DFT results

Ni12AlP3 [P4/mmm], -0.8% biaxial strain in the (100) plane | HSE06 | density of states within about 0.4 eV of the Fermi energy: 0.393 states/eV per atom | strain energy: 1.396 meV per atom | average in-plane normal stress (+ tensile, − compressive): -2.626 GPa
amorphous Al2O3–SiO2 (53.8 mol% Al2O3, 46.2 mol% SiO2) | HSE06 (remark: a learned potential made the glass) | computed electronic band gap taking tail states into account: 5.573 eV
VB3 [R-3m], neutral Va_V center, 32-atom cell, V-rich | mBEEF (remark: doubtful: it includes the strain energy of another functional's geometry) | energy of formation: 5.07 eV
Cs2TiTeS2 [Cmcm] | r2SCAN+rVV10 | average Bader volume per Cs atom: 37.3 Å³ | average Bader volume per Ti atom: 10.2 Å³ | average Bader volume per Te atom: 53.3 Å³ | average Bader volume per S atom: 30.7 Å³
RbGeP [Cm] | HSE06 | computed bandgap: 2.64 eV
Zr2MnRh [P4/mmm] | r²SCAN | magnetic moment: 0.47 μB/atom
CaIrPb2 [Cmcm], -2% biaxial strain in the (001) plane | PBEsol | V/N: 23.5 A^3/atom
Cu2CdGeSe3S [Cm] | the study of doping limits (r2SCAN, against HSE06's band edges) | depth of the n-type pinning level below the bottom of the conduction band: 0.27 eV | Fermi-level limit for hole doping, measured upward from the top of the valence band: 0.09 eV | higher of the two doping limits, each measured into the gap from its band edge: 0.27 eV
CsKHgTe [F-43m] | PET-OMat-S (machine-learned potential) | incompressibility: 12 GPa
Hf2CS [R3m] | r²SCAN | imaginary part of the interband dielectric function at 3 eV: 9.9 | imaginary part of the interband dielectric function at 5 eV: 9.7
Au2Ga2Se3S [C2], at 600 K | r²SCAN | lattice contribution to the thermal conductivity parallel to a: 0.50 W m-1 K-1 | κph ∥ b: 0.50 W m-1 K-1 | κph ∥ c: 0.33 W m-1 K-1
T-yttrium tantalate, Mg_Y center | DD-RSH-CAM | (+/−) defect level above the top of the valence band: 1.90 eV | (+/−) defect level below the bottom of the conduction band: 5.46 eV
Sr3Fe2O5 [Immm], at 600 K | r2SCAN+U | lattice heat conductivity: 2.9 W m-1 K-1 | isotope-pure lattice thermal conductivity (LTC): 2.9 W m-1 K-1 | lattice thermal conductivity at a crystallite size of 100 nm: 2.4 W m-1 K-1 | phonon thermal diffusivity: 1.1 mm²/s | volumetric specific heat at constant volume: 2.73 MJ/(m³ K) | heat-capacity-weighted anharmonic phonon linewidth as a percentage of frequency: 6.8
VRuCoSi3 [R3m], +1% biaxial strain in the (0001) plane | HISS | density of states within about 0.2 eV of the Fermi energy: 0.335 states/eV per atom | strain energy: 2.974 meV per atom | average in-plane normal stress (+ tensile, − compressive): 3.450 GPa
CrB-type molybdenum monoboride, +1% biaxial strain in the (010) plane, other dimensions held | PET-OMat-S (machine-learned potential) (remark: without LO-TO splitting) | highest phonon wavenumber at q = 0 (without LO–TO splitting): 612 cm⁻¹
LuAuSi [P-6m2] | r²SCAN | density of states at the Fermi level with spin-orbit coupling: 0.14 per eV per atom